C5H4O3N2S2 (P-1) was studied in r2SCAN+rVV10, where its E_f equals -0.4 eV per atom. Hg7Se4Te3 (R3m) was studied in MACE-MPA-0 (machine-learned potential), where its E_f equals 0.0 eV per atom. ZrZn2 (P63/mmc) was studied in r2SCAN, where its E_f equals -0.4 eV per atom. Experiment gives ZrZn2 (Fd-3m) a formation enthalpy of -148 kJ/mol (298 K). K3Ag2NpCl9 (P-3m1) was studied in r2SCAN+U, where its E_f equals -1.7 eV per atom. Within r2SCAN, BaCaS2 (C2/m) is found to have an E_f of -2.4 eV per atom. Within PBEsol, KAlZr2O6 (Pmmm) is found to have an E_f of -2.9 eV per atom. Within r2SCAN, CoNi4GaTe2 (R-3m) is found to have an E_f of -0.2 eV per atom. Within r2SCAN, CsCdAs (P4/nmm) is found to have an E_f of -0.6 eV per atom.